r2SCAN+rVV10 gives the orthorhombic zirconium disilicide (010)/rhombohedral barium hexafluorogermanate (10-10) interface a minimum distance across the interface d_min of 2.51 Å. r2SCAN+rVV10 predicts that the cubic Mo3Al2C(100)/monoclinic tantalum diarsenide (20-1) interface has a minimum distance across the interface d_min of 2.05 Å and a work function of Mo3Al2C minus that of TaAs2 of -0.84 eV. r2SCAN+rVV10 predicts that the cubic lead selenide (110)/cubic Sc4C3(110) interface has a minimum distance across the interface d_min of 2.26 Å. r2SCAN+rVV10 predicts that the rhombohedral Bi4Se3(0001)/rhombohedral gallium oxide (0001) interface has a minimum distance across the interface d_min of 2.78 Å and an interface dipole Δ of -0.533 eV. r2SCAN+rVV10 predicts that Fm-3m Au(100) on Cmce KO(010) has a minimum distance across the interface d_min of 3.05 Å and an interface dipole Δ of 2.63 eV. r2SCAN+rVV10 predicts that the cubic lanthanum tristannide (110)/hafnium oxide (100) (Pca2_1) interface has a minimum distance across the interface d_min of 2.33 Å and an interface dipole Δ of -0.775 eV. r2SCAN+rVV10 predicts that the cubic indium arsenide (100)/cubic aluminum antimonide (100) interface, lattice match 2 has a closest atomic contact across the interface of 2.50 Å. r2SCAN+rVV10 gives P21/c MoO2(10-1) on Fdd2 Sr3P4(010) a minimum distance across the interface d_min of 2.34 Å and an interface dipole Δ of 1.33 eV. r2SCAN+rVV10 gives the tetragonal MnIr(101)/monoclinic lanthanum disilicate (001) interface a minimum distance across the interface d_min of 1.97 Å and an interface dipole Δ of 1.48 eV. r2SCAN+rVV10 predicts that the cubic scandium trialuminide (110)/cubic LiAlGe(110) interface has a minimum distance across the interface d_min of 2.50 Å and an interface dipole Δ of -0.0998 eV. r2SCAN+rVV10 predicts that the cubic titanium nitride (100)/rhombohedral silver indium oxide (01-12) interface has a minimum distance across the interface d_min of 1.85 Å and an interface dipole Δ of -1.59 eV. r2SCAN+rVV10 gives Im-3m V(110) on I-42m Cu2WS4(001) a minimum distance across the interface d_min of 2.25 Å and an interface dipole Δ of -0.317 eV. r2SCAN+rVV10 gives F-43m InP(100) on Fd-3m Si(100) a minimum distance across the interface d_min of 2.24 Å. r2SCAN+rVV10 gives Fm-3m Al(100) on Pnma GaO2H(100) a minimum distance across the interface d_min of 1.77 Å and an interface dipole Δ of 0.468 eV. r2SCAN+rVV10 predicts that C2/m TaSb2(20-1) on I4/mmm K2MgH4(001) has a minimum distance across the interface d_min of 3.41 Å and an interface dipole Δ of 1.29 eV. r2SCAN+rVV10 gives the hexagonal Nb2AlC(0001)/hexagonal manganese telluride (0001) interface a minimum distance across the interface d_min of 2.77 Å and an interface dipole Δ of -0.652 eV. r2SCAN+rVV10 gives the tetragonal CoPt(001)/cubic lead selenide (100) interface a minimum distance across the interface d_min of 2.34 Å. r2SCAN+rVV10 gives the rhombohedral arsenic(0001)/orthorhombic calcium bromide (010) interface a minimum distance across the interface d_min of 3.29 Å and an interface dipole Δ of -0.468 eV. r2SCAN+rVV10 gives the cubic neodymium monosulfide (100)/orthorhombic BaB2Se6(001) interface a minimum distance across the interface d_min of 2.86 Å and an interface dipole Δ of -1.92 eV. r2SCAN+rVV10 gives the tetragonal tin(101)/monoclinic yttrium orthosilicate (20-1) interface a minimum distance across the interface d_min of 2.10 Å and an interface dipole Δ of 1.02 eV. r2SCAN+rVV10 gives the hexagonal LaGa2(0001)/rhombohedral bismuth telluride (0001) interface a minimum distance across the interface d_min of 3.28 Å. r2SCAN+rVV10 predicts that R-3m Sb(01-15) on P21/m V2O5(001) has a minimum distance across the interface d_min of 2.46 Å and an interface dipole Δ of -3.12 eV. r2SCAN+rVV10 gives the indium monoselenide (0001) (P6_3/mmc)/cubic silicon(111) interface a minimum distance across the interface d_min of 2.31 Å. r2SCAN+rVV10 predicts that I41md TaP(001) on Pa-3 FeS2(100) has a minimum distance across the interface d_min of 2.34 Å.